Task: estimate the PET-OMat-S (machine-learned potential) result for GaCo2Mg2 (Immm, No. 71).
Answer: lowest Γ-point phonon frequency excluding acoustic modes (imaginary reported as negative) 112.3 cm-1